At the WC level, orthorhombic In2GaP2As (Immm) (pressurized to 10 GPa) shows an average DOS within approximately ±0.2 eV of the Fermi level of 0.480 states/eV per atom.
According to Boltzmann equation in PET-MAD, on a structure that the potential relaxed and DFT didn't, cubic RaPo (Fm-3m) (temperature: 300) has a ratio of coherences' conductivity κC to total lattice thermal conductivity at room temperature (Boltzmann equation, machine-learned force field) of 1.00 %, a four-phonon scattering fraction for heat-carrying phonons at room temperature (BTE, MLIP) of 23.0 %, a Λ50 at room temperature (phonon BTE, MLIP) of 25.3 nm, a BTE-calculated a-axis lattice thermal conductivity κL at room temperature using a machine learning potential (MLP) of 4.20 W/m·K, a κL along b at room temperature (BTE, MLIP) of 4.20 W/m·K and a lattice contribution to the c-axis thermal conductivity at room temperature from Boltzmann transport theory with a machine learning potential (MLP) of 4.20 W/m·K.
According to HSE06, a (001)-oriented triclinic Ag2F5 surface (P-1) (outermost layer F, subsurface F and 2 Ag, from the bulk band edges) has an E_vac − E_CBM of 7.09 eV.
At the HSE06 level, rhombohedral RbErS2 (R-3m) (+2% strain along the [1-100] axis, no transverse cell relaxation) shows a net magnetic moment μ of 0.75 Bohr magnetons per atom.
According to B3LYP, Ca3Fe2Si3O12 garnet has an elastic constant C33 of 268 GPa, an elastic constant C44 of 80.1 GPa and an elastic constant C66 of 80.1 GPa. In experiments on it, the C44 is 85 GPa (andradite, garnet, single crystal, 298 K, 96 mol% andradite).
At the r2SCAN level, monoclinic BaZn2 (C2/m) shows a 5d-projected local density of states at the Fermi level per eV per barium atom of 0.66 and a 3d-projected local density of states at the Fermi level per eV per zinc atom of 0.004.
According to r2SCAN, a (001)-oriented monoclinic KErW2O8 surface (C2/c) (outermost layer O, subsurface O, O and O) (remark: 4f levels left out) has an offset of occupied surface levels above the VB edge of 0.45 eV and an azimuthally averaged tensile surface stress of 1.5 N/m.
At the r2SCAN level, hexagonal Sm3NiGaS7 (P63) (evaluated at temperature T = 600 K) shows a third-order force as a percentage of the second-order force for classical thermal displacements of 25, a 100 × τ_4ph⁻¹/τ_total⁻¹ for heat-carrying modes of 9 and a Wigner coherence term as a percentage of total κL of 26.
According to r2SCAN+rVV10, orthorhombic CdSb2 (Pna21) has a B0 of 40 GPa.
According to r2SCAN, the (110) surface of PbTeO3 (P41) (ending in half a plane of Pb2Te2 over O) has a Te surface-atom displacement along the outward normal, referenced to the slab center of -0.43 angstrom and a Pb surface-atom displacement along the outward normal, referenced to the slab center of -0.29 angstrom.
At the r2SCAN level, a (001)-oriented orthorhombic TaAlB surface (Cmcm) (4.6 Å thick film) (remark: doubtful) shows an average DOS within approximately ±0.2 eV of the Fermi level of 0.366 states/eV per atom.
According to r2SCAN+rVV10, RhSnS3 (P21/m) has an average net Bader charge per Rh atom of 0.58 e, an average net Bader charge per Sn atom of 1.32 e and an average net Bader charge per S atom of -0.64 e.